We ran r2SCAN on Pd4Y3Ge4 (Immm, orthorhombic) and found that its E above hull is 34 meV atom⁻¹, its atomization energy per atom is 4.95 eV atom⁻¹, its total DOS at the Fermi energy is 0.55 per eV per atom, its bare Sommerfeld coefficient is 14.2 mJ/(mol K²) and its mass per unit volume is 7.66 g cm⁻³.